Calculated properties

RbCsSc<sub>2</sub>Se<sub>4</sub> (rubidium cesium scandium selenide) [P-6m2] / TM / cell volume 222.5 Å³ / number of formula units Z 1 / volume per atom 27.81 Å³
Ti<sub>2</sub>CoNiSi<sub>2</sub> (titanium cobalt nickel silicide) [Pmc2<sub>1</sub>] / MACE-MPA-0 (machine-learned potential) / unit-cell volume (Z = 2) 158.1 Å³
Mg-Ga compound MgGa [Pm-3m] / hybrid DFT (HSE06) / unit cell volume (Z = 1) 38.43 Å³
Ca-Ag-Al compound Ca<sub>3</sub>AgAl<sub>5</sub> [P-3m1] / DFT-PBEsol / cell volume (Z = 2) 373.3 Å³
BaSrCu2As2 [P-3m1] / optB88-vdW / unit cell volume (6 atoms) 143.7 Å³
YZrSnC [P63mc] / MACE-MPA-0 (machine-learned potential) / unit cell volume 159.0 Å³ / number of atoms in the cell 8
Ir-Pd compound Ir<sub>2</sub>Pd<sub>3</sub> [R-3m] / DFT (r2SCAN) / conventional cell volume (hexagonal axes) 218.7 Å³ / number of formula units Z 3
Ti<sub>2</sub>Ir<sub>2</sub>PdCuAl<sub>2</sub> [P-4m2] / DFT (r2SCAN) / cell volume (8 atoms) 114.0 Å³
ecandrewsite (zinc metatitanate) / r2SCAN+rVV10 / unit cell volume (hexagonal axes) 306.4 Å³ / number of formula units Z 6
InGa<sub>3</sub>Sb<sub>2</sub>As<sub>2</sub> [Amm2] / DFT (r2SCAN) / unit-cell volume (16 atoms) 436.5 Å³
Y<sub>3</sub>GaC (yttrium gallium carbide) [Pm-3m] / optB88-vdW / unit cell volume (Z = 1) 114.1 Å³
SrNiSn<sub>2</sub>Ge (strontium nickel tin germanide) [I4mm] / SG4 / conventional cell volume (Z = 2) 220.5 Å³